Simulation summary

monoclinic Bi4Sb2STe8 (C2/m) / rVV10 / unit cell volume (30 atoms) 1032 Å³ / volume per atom 34.40 Å³
monoclinic V2U2O11 (C2/m) / r²SCAN+rVV10 / conventional cell volume (30 atoms) 378.3 Å³ / volume per atom 12.61 Å³
trigonal AlInSb2 (P3m1) / DFT (PBEsol) / conventional cell volume (4 atoms) 127.4 Å³
trigonal InSbNAs (P3m1) / DFT (r2SCAN) / unit-cell volume 90.45 Å³ / number of formula units Z 1
trigonal Zn7Tc6Ca2 (P31m) / DFT (r2SCAN) / conventional cell volume (Z = 1) 266.7 Å³
cubic BiCsF6 (Fm-3m) / r²SCAN+rVV10 / volume of the unit cell (Z = 4) 968.6 Å³
monoclinic ZnNi2La3 (P21/c) / DFT (r2SCAN) / volume of the conventional unit cell (24 atoms) 553.0 Å³
monoclinic Sb4STe5 (Pm) / PET-OMAD-S+D3(BJ) (machine-learned potential) / volume of the unit cell (10 atoms) 283.9 Å³
monoclinic Al2Pt2Rh (C2/m) / MACE-MPA-0 (machine-learned potential) / unit cell volume (10 atoms) 154.6 Å³
hexagonal CdHg2 (P63/mmc) / r²SCAN+rVV10 / cell volume V (6 atoms) 138.1 Å³ / volume per atom 23.02 Å³
tetragonal Co2CeKO6 (P4/mmm) / DFT (PBEsol) / volume of the conventional unit cell (10 atoms) 105.3 Å³
monoclinic TiMn2O6 (Pm) / r²SCAN+rVV10 / cell volume V (18 atoms) 178.9 Å³ / volume per atom 9.940 Å³
tetragonal Ni3CoZr8 (P422) / EAM (force field) / volume of the conventional unit cell 214.6 Å³ / number of formula units Z 1 / volume per atom 17.88 Å³
tetragonal RbCl4F5 (I4/m) / DFT (r2SCAN) / cell volume V (Z = 2) 437.6 Å³
monoclinic In4N3P (Cm) / N12 / unit-cell volume (32 atoms) 560.4 Å³
orthorhombic HfSc3 (Pmm2) / DFT (r2SCAN) / volume of the conventional unit cell (Z = 1) 95.72 Å³
cubic LiC (Fm-3m) / DFT (PBEsol) (remark: doubtful) / cell volume V (Z = 4) 74.46 Å³
Ca2Sb (I4/mmm) / r²SCANh / volume of the unit cell (12 atoms) 379.3 Å³
Ca4Al2Sb2Te3 (P63/mmc) / r²SCAN+rVV10 / unit cell volume 662.9 Å³ / number of formula units Z 2 / volume per atom 30.13 Å³
rhombohedral GaIn6P4As3 (R3m) / DFT (PBEsol) / unit cell volume (hexagonal axes, Z = 3) 1084 Å³ / volume per atom 25.81 Å³
trigonal Ir2Cu (P-3m1) / hybrid DFT (HSE06) / unit cell volume 40.33 Å³ / number of formula units Z 1 / volume per atom 13.44 Å³
orthorhombic Cu2SrSiTe4 (I222) / DFT (LDA) / cell volume (Z = 2) 420.8 Å³
monoclinic Pb5SrTe6 (C2/m) / DFT (PBEsol) / conventional cell volume (24 atoms) 816.1 Å³
tetragonal InHg2CuSe4 (I-42m) / hybrid DFT (HSE06) / cell volume 433.4 Å³ / number of formula units Z 2
orthorhombic CrTaB2 (Amm2) / DFT (r2SCAN) / volume of the unit cell 78.56 Å³ / number of atoms in the cell 8
trigonal Sb4TeSe3Cl4 (P3m1) / DFT (LDA) / conventional cell volume 325.0 Å³ / number of atoms in the cell 12
tetragonal V8O (P42/mnm) / GAM / unit cell volume 228.6 Å³ / number of formula units Z 2
monoclinic Sc3SiSe2 (C2/c) / DFT (r2SCAN) / unit cell volume (Z = 4) 491.8 Å³
PdS (P63/mmc) / DFT (PBEsol) / volume of the unit cell (4 atoms) 62.90 Å³
tetragonal PdFeScZr (I4/mmm) / DFT (PBEsol) / unit cell volume (16 atoms) 260.3 Å³
orthorhombic InSmBa2Te5 (Cmc21) / PBE0 / unit cell volume 1343 Å³ / number of atoms in the cell 36 / volume per atom 37.30 Å³
RbGa11O17 (P63/mmc) / DFT (r2SCAN) / unit-cell volume (58 atoms) 697.7 Å³ / volume per atom 12.03 Å³